Computed values

[DFT-r2SCAN] Li4CuNpO6 (C2): calculated Eg (direct) = 0.88 eV, calculated Eg^SOC = 0.86 eV
[DFT-HSE06] tetragonal HgAl₂SiSb₄ (I4̄, #82): calculated Eg (direct) = 0.74 eV